[r²SCAN] Nb3VO10 (Imm2): unit cell volume (56 atoms) = 863.0 Å³, volume per atom = 15.41 Å³
[r²SCAN] B2 TiZn (Pm-3m): unit cell volume = 30.42 Å³, number of atoms in the cell = 2
[TM] ZnPt2Ru (I-4m2): unit cell volume = 113.6 Å³, number of atoms in the cell = 8
[r²SCAN] Sn2PdNiSr (I-4m2): unit cell volume (Z = 2) = 228.0 Å³
[r²SCAN] Ta4Nb2Zr2SiGe3 (I4mm): unit cell volume (24 atoms) = 426.5 Å³
[r²SCAN] Ga3Co7 (C2/m) (remark: doubtful): unit cell volume = 231.2 Å³, number of formula units Z = 2, volume per atom = 11.56 Å³
[r²SCAN+rVV10] C11H13NO3S (P-1): unit cell volume = 512.7 Å³, number of atoms in the cell = 58, volume per atom = 8.840 Å³
[r²SCAN+U] Co2CuPbF8 (Cmmm): unit cell volume (24 atoms) = 327.8 Å³
[r²SCAN+U] Pd4Cu3SrO12 (Im-3): unit cell volume (40 atoms) = 421.2 Å³
[PBE+D3(BJ)] AlGa2B3N6 (Amm2): unit cell volume = 278.1 Å³, number of atoms in the cell = 24
[r²SCAN] Ir2CaO5 (P-1): unit cell volume (16 atoms) = 210.6 Å³
[Stillinger-Weber (force field)] HgCd2S2Te (I-4m2): unit cell volume (Z = 2) = 332.4 Å³, volume per atom = 27.70 Å³
[GGA-PBEsol] Na4SrCS (P-6m2): unit cell volume (7 atoms) = 163.0 Å³, volume per atom = 23.29 Å³
[GGA-PBEsol] rock-salt titanium nitride: unit cell volume = 74.30 Å³, number of atoms in the cell = 8, volume per atom = 9.287 Å³
[r²SCAN] Cu2MoO5 (C2/c): unit cell volume = 393.6 Å³, number of atoms in the cell = 32
[PET-OMat-S (machine-learned potential)] InCd2CuS4 (I-42m): unit cell volume = 381.5 Å³, number of atoms in the cell = 16, volume per atom = 23.84 Å³
[r²SCAN] BaMg2Ge2 (I4/mmm): unit cell volume = 247.4 Å³, number of atoms in the cell = 10
[r²SCAN] MnRh2Si (Fm-3m): unit cell volume (Z = 4) = 210.6 Å³
[r²SCAN] VTiP (Pnma): unit cell volume (Z = 4) = 161.4 Å³
[r²SCAN+rVV10] Cs2TeO3 (P321): unit cell volume = 307.7 Å³, number of atoms in the cell = 12
[MEAM (force field)] L11 PtCu (R-3m): unit cell volume (hexagonal axes) = 82.91 Å³, number of atoms in the cell = 6, volume per atom = 13.82 Å³
[GGA-PBEsol] triiron silicide (Fe3Si) (Fm-3m): unit cell volume = 169.3 Å³, number of formula units Z = 4, volume per atom = 10.58 Å³
[GGA-PBEsol] ZrTaCo2Ni2 (Imm2): unit cell volume = 153.6 Å³, number of formula units Z = 2, volume per atom = 12.80 Å³
[PET-MAD-S 1.6 (machine-learned potential)] magnesium phosphide (Mg3P2) (P-3m1): unit cell volume = 96.96 Å³, number of atoms in the cell = 5
[GGA-PBEsol] Cd3MgTi8 (C2/m): unit cell volume = 424.7 Å³, number of atoms in the cell = 24
[HSE] Cd5SSeTe3 (R3m): unit cell volume (hexagonal axes, 30 atoms) = 958.8 Å³
[PET-OMAD-S+D3(BJ) (machine-learned potential)] PbCd4SeTe4 (R3m): unit cell volume (hexagonal axes, 30 atoms) = 1013 Å³
[r²SCAN] K4P3H7 (R3): unit cell volume (hexagonal axes, Z = 3) = 942.1 Å³
[PBE+D3(BJ)] In2SSe (Cm): unit cell volume (16 atoms) = 445.5 Å³
[PBE+U] Sm2EuS4 (I-42d): unit cell volume = 633.9 Å³, number of atoms in the cell = 28
[r²SCAN] Pt5Rh4V4 (I4/m): unit cell volume (26 atoms) = 368.4 Å³
[SevenNet-0 (machine-learned potential)] AlCu2BS4 (C2): unit cell volume = 262.0 Å³, number of formula units Z = 2